Computed values

As₄CuIr₃La₂ (space group #115) | r²SCAN | atomic volume 18.8 Å3/atom
LaNaSe₄Sr₂ (space group #10), fixed NaSr₂LaS₄ cell | RS-DDH+SOC | calculated electronic band gap 2.26 eV
amorphous Hf69Si31 oxide | r²SCAN+rVV10 (remark: a learned potential made the glass; this method failed its lab check; its conductivities tend to be low) | Allen-Feldman thermal conductivity at 600 K 0.797 W/(m·K)
La₃O₁₂Sb₅ (space group #217) | r²SCAN | G-modulus 38 GPa | modulus of elasticity 94 GPa
Pb31BiTe32 (space group Pm-3m) | r²SCAN+rVV10 | atomic volume 34.1 Å3/atom
Cd₂Cs₂O₃ (space group #14) | r²SCAN | avg. Bader charge (Cs) 0.79 e | avg. Bader charge (Cd) 1.14 e | avg. Bader charge (O) -1.28 e
Mg2TaAl5 (space group I4/mmm) | r²SCAN | spectral width of the indefinite-permittivity range 0.00 eV | average interband ε₂ between 800 and 2500 nm 38
B₆Ba₆O₁₈SrZr (space group #148), p-type carriers | r²SCAN + spin-orbit coupling (remark: The holes are so heavy that they may hop rather than move in bands, which the calculation assumes) | largest ratio of power factor to scattering time at 300 K 7.5 ×10¹⁰ W/(m K² s) | largest ratio of power factor to scattering time at 600 K 7.7 ×10¹⁰ W/(m K² s) | largest ratio of power factor to scattering time at 900 K 7.5 ×10¹⁰ W/(m K² s)
AuCaCu (space group #44) | GGA-PBEsol | formation enthalpy -0.45 eV per atom
Ba₂Hf₃S₈ (space group #12) | r²SCAN+rVV10 | zz component of the Ba electric-field-gradient tensor in its principal axis system -11.5 ×10²¹ V/m² | asymmetry parameter of the electric field gradient at Ba 0.15 | magnitude of the Ba quadrupole coupling constant 65.8 MHz | highest pure quadrupole resonance frequency of barium 33.0 MHz
Cu₂Te₃Zr (space group #12) | HSE06 + spin-orbit coupling | undoped Seebeck coefficient at 300 K in the density-of-states scattering model 310 uV/K | undoped Seebeck coefficient at 600 K in the density-of-states scattering model 164 uV/K | undoped Seebeck coefficient at 900 K in the density-of-states scattering model 106 uV/K
AgAlCo₂Te₄ (space group #121) | GGA-PBEsol (remark: not the ground state; doubtful) | atomic volume 25.4 Å3/atom
C₂LiSi (space group #119) | r²SCAN | formation enthalpy 0.41 eV per atom
CaInMgSc (space group #216) | r²SCAN | compression modulus 47 GPa
CuRhTe₄ (space group #10), at a pressure of 8 GPa | MACE-MPA-0 (machine-learned potential) | lowest zone-center optical phonon frequency (negative if imaginary) 73.28 cm-1
Mn3B7O13F (space group R3c) | r²SCAN+U | mean phonon frequency ⟨ω⟩ for Mn atoms 190 cm-1 | mean phonon frequency ⟨ω⟩ for B atoms 871 cm-1 | mean phonon frequency ⟨ω⟩ for O atoms 601 cm-1 | mean phonon frequency ⟨ω⟩ for F atoms 241 cm-1
TiCuAl2 (space group P1) | GGA-PBEsol | DOS near EF (about ±0.4 eV) 0.641 states/eV per atom
CsSe₃SiTl (space group #2) | r²SCAN+rVV10 shifted to the HSE06 gap | index of refraction at 589 nm along a principal axis tilted 11° from a 2.42 | refractive index at 589 nm in a direction 39° from the b axis 2.45 | index of refraction at 589 nm for light polarized 27° from the c-axis 2.67
MoN₅Zr₃ (space group #12) | r²SCAN | formation enthalpy -1.47 eV per atom
Hf₃N₄Zr (space group #194) | r²SCAN | visible light transmittance of a 10 nm film 39 % | spectral width of the indefinite-permittivity range 0.00 eV | average interband ε₂ between 800 and 2500 nm 62
BaHg3Sc2Os2O12 (space group Pn-3) | r²SCAN+rVV10 | formation enthalpy -1.88 eV per atom
InK₂O₄Sc (space group #10) | vdW-DF-cx | atomic volume 14.1 Å3/atom
MgN₆NiTi₄ (space group #11) | r²SCAN (remark: the magnetic order is undecided) | net magnetization 0.05 μ_B/atom
amorphous In71Ga23Sn6 oxide | r²SCAN+rVV10 (remark: a learned potential made the glass) | harmonic heat capacity at 500 K 0.442 J/(g K) | harmonic heat capacity at 600 K 0.455 J/(g K)
Heusler Rh2MnGe (space group Fm-3m), (100) surface, ending in half a plane of MnGe over 2 Rh | r²SCAN | workfunction 3.98 eV
C₁₆H₁₃BrO₂ (space group #4) | r²SCAN+rVV10 | nearest-neighbour bond length d(C–H) 1.08 Å | nearest-neighbour bond length d(C–O) 1.21 Å | C–C nearest-neighbor distance 1.34 Å | nearest-neighbour bond length d(C–Br) 1.87 Å
Sc5Au (space group C2/m) | GGA-PBEsol | compression modulus 64 GPa
SrTa₂O₆ (strontium metatantalate) (space group #123) | r²SCAN | compression modulus 217 GPa
Ag₂Ca₂Ge (space group #15) | r²SCAN | ρ × λ (worst axis) 81.7 ×10⁻¹⁶ Ω m²
Nb₂W₅ (space group #166) | r²SCAN | G-modulus 119 GPa | modulus of elasticity 313 GPa | ν 0.31 | mass per unit volume 16 g/cc | bulk modulus of elasticity 274 GPa | elastic anisotropy index Aᵁ 0.15
BaCuPS₄ (space group #82) | r²SCAN+rVV10 shifted to the HSE06 gap | optical absorption edge at 1 μm⁻¹ (direct transitions only) 3.26 eV | calculated absorption onset energy minus bandgap 0.11 eV | optical absorption edge at 10 μm⁻¹ (direct transitions only) 3.49 eV | α_dir(589 nm) 0.00 per μm | ideal solar cell efficiency η (thickness L = 0.5 μm, direct absorption) 2.4 %
apatite-type Ba₅FMn₃O₁₂ | r²SCAN+U | net magnetization 0.10 μ_B/atom